Calculated properties

[PET-MAD corrected by r2SCAN, by classical dynamics] CuScTi₂S₆ (Cm), element: Cu, temperature: 600, vacancies: 0: log Cu tracer diffusivity (or upper bound) in the defect-free crystal at 600 K = -5.01 log₁₀ of cm²/s, log σ_ion (or upper bound) for Cu in the ideal lattice from DFT-corrected MLIP MD at T = 600 K = -0.65 S/cm, Arrhenius activation energy of copper diffusivity in the pristine bulk crystal from MD simulations using a DFT-corrected machine-learning potential = 0.18 eV